Computed values

formula; space group; case; functional; remark; result
tetragonal Y₂Ir₅GaB₂ (yttrium iridium gallium boride); No. 127; -; DFT (r2SCAN); -; "B quadrupolar asymmetry parameter ηQ 0.72; highest-frequency B NQR line 0.151 MHz"
tetragonal Ca₂ScAu₂ intermetallic; No. 127; -; DFT (r2SCAN); -; "mean Bader basin volume V_Bader of Ca 14.6 Å³; mean Bader basin volume V_Bader of Sc 21.7 Å³; mean Bader basin volume V_Bader of Au 36.7 Å³"
NaCuIn2Se4; I-4; -; r2SCAN+rVV10; -; "Cu 3d orbital occupancy per atom 9.8; centroid of the occupied Cu 3d PDOS (E_VBM = 0) -1.30 eV; In 5s orbital occupancy per atom 1.0; centroid of the occupied In 5s PDOS (E_VBM = 0) -6.33 eV; In 5p orbital occupancy per atom 1.6; Se 4p orbital occupancy per atom 4.7"
NaYS₂ (0001) [R3̄m]/SrMg₂Bi₂ (0001) [P3̄m1] heterojunction; -; -; r2SCAN+rVV10 with HSE06 band edges; -; "valence-band edge of the film above that of the substrate -2.97 eV; conduction-band edge of the film above that of the substrate -0.35 eV"
BaY2O4; Pnma; Ba on Y's site, site 4c at 0.07 0.25 0.39; r2SCAN with HSE06 band edges; -; "charge-state transition level (0/-) referenced to the VBM 1.07 eV; charge-state transition level (0/-) under the CBM 3.77 eV"
orthorhombic YCoAl₂ intermetallic; No. 63; -; MACE-MPA-0 (machine-learned potential); -; lowest q = 0 optical phonon frequency ν_opt (minus sign if imaginary) 107.2 cm⁻¹
monoclinic Tl₂CaBr₈ (thallium calcium bromide); No. 12; -; r2SCAN+rVV10 shifted to the HSE06 gap; -; "index of refraction for b-polarized light (589 nm) 2.11; refractive index n for 589 nm light polarised normal to (001) 2.14; index of refraction along a at a wavelength of 589 nm 2.26"
monoclinic Ag₂Au₃Zn₇ intermetallic; No. 10; -; DFT (r2SCAN); -; Fermi-level density of states g(EF) in the presence of SOC 0.22 per eV per atom
hexagonal Si₂V (101̄0); -; a half layer of V termination above 2 Si; DFT (r2SCAN); -; surface energy γ 2.34 J m⁻²
Sr2Al7Si; P-4m2; -; DFT (r2SCAN); -; "average partial charge on strontium by Bader partitioning 1.35 e; average partial charge on aluminum by Bader partitioning -0.15 e; average partial charge on silicon by Bader partitioning -1.65 e"
tetragonal Mg₆CuZn intermetallic; No. 139; -; DFT (r2SCAN); -; "400–700 nm absorption cross section per volume of a sphere in water in the small-particle limit 5.7 μm²/μm³; 700–1350 nm absorption cross section per volume of a sphere in water in the small-particle limit 1.7 μm²/μm³"
half-Heusler LiNZn; -; holes; r2SCAN+SOC; The undoped crystal's own electrons and holes change the coefficient by 10 μV/K or more up to 10¹⁸ per cm³ at 900 K, and the second set's often at heavier doping and lower temperature too. Those values hang on the gap, and on giving electrons and holes the same relaxation time. r2SCAN usually makes a gap too narrow. HSE06 gives these bands a gap of 1.90 eV; "absolute Seebeck coefficient S(T = 900 K) at doping level N = 1e+18 cm⁻³ 710 μV/K; absolute Seebeck coefficient S(T = 900 K) at doping level N = 1e+19 cm⁻³ 560 μV/K; absolute Seebeck coefficient S(T = 900 K) at doping level N = 1e+20 cm⁻³ 363 μV/K; absolute Seebeck coefficient S(T = 900 K) at doping level N = 1e+21 cm⁻³ 176 μV/K"
monoclinic As₂BiCd₂SbSn₂; No. 5; -; HISS; -; calculated min. direct gap 0.233 eV
cubic Rb₂LiAmCl₆ (rubidium lithium americium chloride); No. 225; -; r2SCAN+rVV10; -; "electron density-of-states effective mass 12 mₑ; effective density of states in the conduction band at room temperature 9.8e+20 cm⁻³; energy of the next same-spin conduction band above the lowest conduction band 2.50 eV; hole eff. mass 17 mₑ; valence band DOS mass 10 mₑ; effective density of states in the valence band at room temperature 8.5e+20 cm⁻³"
tetragonal LaRhPtAs₂ (lanthanum rhodium platinum arsenide); No. 129; -; DFT (r2SCAN); -; bulk modulus B0 138 GPa
CuPt-ordered In2SbAs; R3m; (0001) surface, ending in Sb over In and, on the other side, ending in In over As; r2SCAN+rVV10; -; "average surface formation energy 0.97 J m⁻²; tensile surface stress averaged over both faces and all in-plane directions 0.6 N/m"
orthorhombic As₂Hf₇P₂; No. 44; -; DFT (r2SCAN); -; "Hf 5d orbital occupancy per atom 3.2; EF-referenced center of mass of the occupied Hf 5d partial DOS -2.35 eV; As 4s orbital occupancy per atom 1.4; EF-referenced center of mass of the occupied As 4s partial DOS -11.92 eV; As 4p orbital occupancy per atom 3.7; EF-referenced center of mass of the occupied As 4p partial DOS -4.00 eV"
trigonal InSe₃Si (0001); No. 162; 3 Se termination above Si, from the bulk band edges; hybrid DFT (HSE06); -; E_vac − E_CBM 4.69 eV
hexagonal Ti₆ZnTe₂ (titanium zinc telluride); No. 189; -; PET-OMAD-S (machine-learned potential); -; "single-crystal elastic constant C44 58.25 GPa; Poisson's ratio (Voigt–Reuss–Hill average) 0.307; vL (polycrystal) 5.457 km/s; shear sound speed (polycrystalline) 2.881 km/s; Debye temperature (elastic) 370.0 K"
Ba2LaWO6; P21/c; -; r2SCAN+U; -; "shortest W–O bond length 1.93 Å; shortest La–O bond length 2.35 Å; shortest Ba–O bond length 2.73 Å"
tetragonal LaNi₉Si₂ (lanthanum nickel silicide); No. 141; -; DFT (r2SCAN); -; "lanthanum 5d density of states at the Fermi energy per eV per lanthanum atom 0.24; lanthanum 4f density of states at the Fermi energy per eV per lanthanum atom 0.041; nickel 3d density of states at the Fermi energy per eV per nickel atom 0.55; silicon 3p density of states at the Fermi energy per eV per silicon atom 0.17"
orthorhombic CaCr₂S₄ (calcium chromium sulfide); No. 74; -; DFT (r2SCAN); -; "Cr 3d orbital occupancy per atom 4.7; centroid of the occupied Cr 3d PDOS (E_VBM = 0) -2.13 eV; S 3p orbital occupancy per atom 4.9; centroid of the occupied S 3p PDOS (E_VBM = 0) -2.76 eV"
trigonal ScAu₂Zn₂Ga intermetallic; No. 164; -; DFT (r2SCAN); -; "scandium 3d density of states at the Fermi energy per eV per scandium atom 0.89; gold 5d density of states at the Fermi energy per eV per gold atom 0.069; zinc 3d density of states at the Fermi energy per eV per zinc atom 0.007; gallium 4s density of states at the Fermi energy per eV per gallium atom 0.054; gallium 4p density of states at the Fermi energy per eV per gallium atom 0.28"
rhombohedral AsTeTh₂; No. 166; -; r2SCAN+rVV10; -; volume 29.1 A^3/atom